revTPSS predicts that CuNaS in P$\bar{6}$m2 has a volume of the unit cell of 54.42 Å³, a number of atoms in the cell of 3 and a volume per atom of 18.14 Å³.
DFT (r2SCAN) gives LaPd6Si3 in P-6m2 a unit cell volume of 164.2 Å³ and a number of formula units Z of 1.
r2SCAN+rVV10 gives BiO$_6$Ra$_2$Y in Fm$\bar{3}$m a cell volume (40 atoms) of 649.6 Å³ and a volume per atom of 16.24 Å³.
DFT (r2SCAN) gives GeNiPdSi in Pm a unit cell volume of 224.8 Å³ and a number of formula units Z of 4.
DFT (r2SCAN) predicts that Rb2ScSbS4 in P2/m has a unit cell volume of 207.8 Å³ and a number of formula units Z of 1.
r2SCAN+rVV10 predicts that Rb31Ga(BF4)2Br24Cl6 in R3m has a volume of the conventional unit cell (hexagonal axes) of 7525 Å³, a number of formula units Z of 3 and a volume per atom of 34.84 Å³.
r2SCAN+rVV10 predicts that Al$_4$IrLa$_4$Ni$_3$ in Pm has a cell volume of 240.4 Å³, a number of formula units Z of 1 and a volume per atom of 20.03 Å³.
RPBE gives AgNa$_3$S$_2$ in Ibam a unit cell volume (24 atoms) of 604.2 Å³.
WC gives AuS$_2$Y in P3m1 a unit-cell volume of 94.30 Å³ and a number of formula units Z of 1.
hybrid DFT (HSE06) predicts that Ba$_3$MoO$_6$ in C2/m has a conventional cell volume (Z = 2) of 334.8 Å³.
DFT (PBEsol) gives LaO$_6$Sc$_2$Ti in P$\bar{3}$m1 a unit cell volume of 131.3 Å³ and a number of atoms in the cell of 10.
DFT (PBEsol) predicts that ordered Zr$_{0.5}$Ti$_{1.5}$Si in Fmm2 has a volume of the conventional unit cell (24 atoms) of 386.0 Å³.
DFT (r2SCAN) predicts that CMg$_2$OSc$_6$ in Fm$\bar{3}$m has a unit cell volume (40 atoms) of 753.2 Å³ and a volume per atom of 18.83 Å³.
DFT (r2SCAN) predicts that Be$_2$MnNb in R$\bar{3}$m has a unit cell volume (hexagonal axes) of 428.8 Å³ and a number of formula units Z of 9.
DFT (LDA) gives InSbSe in Pm a unit-cell volume (6 atoms) of 190.6 Å³ and a volume per atom of 31.76 Å³.
DFT (PBEsol) predicts that PdPtRhY in Pmmm has a unit cell volume (4 atoms) of 65.65 Å³.
PET-OMAD-S (machine-learned potential) predicts that Ta$_3$W$_5$ in R32 has a unit cell volume (hexagonal axes, 24 atoms) of 399.2 Å³.
MACE-MPA-0 (machine-learned potential) gives CrTaW$_5$ in Fmm2 a unit-cell volume of 442.8 Å³, a number of atoms in the cell of 28 and a volume per atom of 15.82 Å³.
PET-OMat-S (machine-learned potential) gives GdCu2Ge2 in I4/mmm a volume of the conventional unit cell of 172.7 Å³, a number of formula units Z of 2 and a volume per atom of 17.27 Å³.
hybrid DFT (HSE06) gives ordered Sc$_3$Hf$_{0.5}$Zr$_{0.5}$O$_6$ in Pm a unit cell volume (20 atoms) of 219.5 Å³.
SevenNet-l3i5 (machine-learned potential) predicts that Ga$_2$Rh$_3$V in P4/mmm has a volume of the unit cell (Z = 1) of 84.60 Å³ and a volume per atom of 14.10 Å³.
r2SCAN+rVV10 gives CsLi$_3$O$_{10}$Si$_4$ in C2/m a cell volume of 495.0 Å³ and a number of formula units Z of 2.
DFT (LDA) predicts that beta-strontium bromide in Fm$\bar{3}$m has a unit cell volume of 371.4 Å³ and a number of formula units Z of 4.
PET-MAD-S 1.6 (machine-learned potential) predicts that CsBiSeTe in Pmm2 has a unit cell volume of 202.6 Å³ and a number of atoms in the cell of 4.
optB88-vdW gives BrNbSb in R3m a unit cell volume (hexagonal axes, Z = 3) of 229.1 Å³ and a volume per atom of 25.45 Å³.
DFT (r2SCAN) gives Be$_3$Ta$_2$ in Cmcm a unit cell volume (20 atoms) of 241.4 Å³.
DFT (r2SCAN) gives Os$_3$RuTa$_{12}$ in I4/mmm a unit cell volume (32 atoms) of 541.7 Å³.
PET-OMAD-S (machine-learned potential) gives Au2C3S3 in P-1 a unit cell volume (16 atoms) of 282.4 Å³ and a volume per atom of 17.65 Å³.
r2SCAN+rVV10 gives Cs$_3$S$_6$Sc$_2$U in C2/m a cell volume V (Z = 2) of 650.6 Å³ and a volume per atom of 27.11 Å³.
DFT (LDA) gives Cl$_6$CsPb$_2$Tl in R3 (remark: doubtful: it relaxed to a cell whose proportions differ from the given one's by over 8%) a unit cell volume (hexagonal axes, Z = 3) of 944.4 Å³ and a volume per atom of 31.48 Å³.
PET-OMat-S (machine-learned potential) predicts that FeGe$_2$Mn in P6/mmm has a unit-cell volume of 177.0 Å³ and a number of formula units Z of 3.
optB88-vdW gives BiGaSeTe$_2$ in R3m a unit-cell volume (hexagonal axes, Z = 3) of 462.1 Å³ and a volume per atom of 30.81 Å³.